Simulation summary

Formula	Space group	Method	Result
CaRh2GaP	I4mm	DFT (r2SCAN)	interband ε2 (3 eV) 11; interband ε2 (5 eV) 5.2
Zn4Si	I4/m	DFT (PBEsol)	density 6.688 g/cm³; mean distance to the nearest neighbour 2.718 Å; lattice constant a 6.127 Å; lattice constant c 3.831 Å; mean distance from the Zn site to its 12 nearest neighbours 2.729 Å
Eu2O2S	P-3m1	DFT (r2SCAN)	site moments (Eu) 6.02 μB; site moments (O) -0.13 μB; site moments (S) -0.18 μB
MnAu6Sn	C2/m	DFT (r2SCAN)	elastic constant (C44) 31.2 GPa; elastic constant (C55) 19.9 GPa; elastic constant (C66) 30.5 GPa; elastic constant (C15) -5.5 GPa; elastic constant (C25) -1.8 GPa; elastic constant (C35) 2.2 GPa
YZr2Ga6	P6/mmm	DFT (r2SCAN)	permittivity at 633 nm (ε1) 3.6; permittivity at 633 nm (ε2) 21
GeSnO4	P21/c	PBEsol0+SOC	calculated band gap 3.69 eV
NaTl3Be2F8	P-3m1	DFT (r2SCAN)	hole mass (in the ab plane) 1.9 m_e; hole mass (along c) 3.3 m_e
Sc4GaC2S	P-6m2	DFT (r2SCAN)	electrons per atom (filled shells, Sc 3d) 1.7; band centre from the Fermi level (filled shells, Sc 3d) -2.24 eV; electrons per atom (filled shells, Ga 4s) 1.4; band centre from the Fermi level (filled shells, Ga 4s) -5.24 eV; electrons per atom (filled shells, Ga 4p) 2.2; band centre from the Fermi level (filled shells, Ga 4p) -1.30 eV